Formula; Space group; System; Functional; Calculated VBM–CBM gap [eV]; experiment
LaPdGaN; P4/nmm, #129; -; HSE03; 0.00; -
NaCuSnO3; Pnma; -; r²SCAN; 0.85; -
B3 AlP; -; -3% biaxial strain parallel to (111); WC; 1.14; unstrained AlP (zincblende, F-43m): band gap = 2.52 eV (300 K, indirect)
KVWO6; Cc, #9; -; DD-r2SCANH with spin-orbit coupling; 4.50; -
Rb3Cu2Cl7; Ccce, #68; -; r2SCAN+rVV10; 0.63; -
C8H24As6BiN2RbS12; R-3, #148; -; r2SCAN+rVV10; 2.28; -
Y2Rh5ZnB2; P4/mbm; -; r²SCAN; 0.00; -
Al4Se5S; Cm; -; PBE0-1/3; 4.11; -
RbMgAuS2; Cmme, #67; -; HSE06; 2.95; -
Ga4SbAs3; P63mc; on the lattice of Ga4SbP3; HSE06; 1.22; GaAs0.75Sb0.25 (alloy, F-43m): band gap = 1.08 eV (film, 300 K, photoemission)
Cs2AgBiCl6 double perovskite; -; -; HSE06; 2.95; band gap = 2.8 eV (indirect)
Cu2CdSiTe2S2; C2, #5; -; r²SCAN; 0.98; -